First-principles data

- K3BaI4 (No. 194): r2SCAN+rVV10 m_e* (∥ ab) 0.47 m₀, electron effective mass m_e* along the c direction 0.55 m₀
- TaO2 (I41/a): r2SCAN meta-GGA m_e* (∥ ab) 0.54 m₀, electron effective mass m_e* along the c direction 1.3 m₀
- potassium silver nitrate (No. 14): r2SCAN meta-GGA b-axis electron effective mass 1.4 m₀, effective electron mass at 2° to the [101] direction 2.9 m₀, electron effective mass along a direction 27° from [100] 5.8 m₀
- C8H8O3 (No. 2): r2SCAN+rVV10 electron effective mass at 19° from the normal to the bc plane 4.0 m₀, effective mass of electrons at an angle of 20° to the crystallographic b axis 5.7 m₀
- Rb2NpSnSe4 (No. 10): r2SCAN+rVV10 b-axis electron effective mass 3.6 m₀, electron effective mass along a direction 2° from [100] 5.5 m₀
- Ra3TiO5 (No. 140): r2SCAN meta-GGA m_e* (∥ ab) 1.1 m₀, electron effective mass m_e* along the c direction 1.4 m₀
- PrCdSbO (No. 129): r2SCAN meta-GGA m_e* (∥ ab) 1.1 m₀, electron effective mass m_e* along the c direction 1.4 m₀
- Cs2Mo7O22 (C2/c): r2SCAN meta-GGA b-axis electron effective mass 3.1 m₀, electron effective mass at 17° from the normal to the bc plane 9.1 m₀
- K3PuO4(OH)2·2H2O (No. 14): r2SCAN meta-GGA b-axis electron effective mass 26 m₀, electron effective mass m_e* along the c direction 32 m₀
- Cs2Rb2TeSe (P4mm): r2SCAN+rVV10 m_e* (∥ ab) 0.35 m₀, electron effective mass m_e* along the c direction 0.34 m₀
- NdBi2O4Br (No. 123): r2SCAN meta-GGA m_e* (∥ ab) 0.22 m₀, electron effective mass m_e* along the c direction 0.56 m₀
- Na2Rh2SnO6 (No. 12): r2SCAN meta-GGA effective electron mass at 6° to the [10−1] direction 1.7 m₀, b-axis electron effective mass 1.9 m₀, effective electron mass at 2° to the [101] direction 4.3 m₀
- RbK3In2Br6 (No. 12): r2SCAN+rVV10 b-axis electron effective mass 0.40 m₀, effective electron mass at 23° to the ab-plane normal 0.65 m₀, effective electron mass m*_e (∥ [10−1]) 1.3 m₀
- Cs2Pd3USe6 (No. 69): r2SCAN+rVV10 m_e* along a 0.78 m₀, electron effective mass m_e* along the c direction 1.3 m₀, b-axis electron effective mass 11 m₀
- AgCuCdSiS4 (No. 82): r2SCAN meta-GGA m_e* (∥ ab) 0.21 m₀, electron effective mass m_e* along the c direction 0.27 m₀
- GaSiSe3 (No. 162): r2SCAN+rVV10 m_e* (∥ ab) 0.24 m₀, electron effective mass m_e* along the c direction 0.33 m₀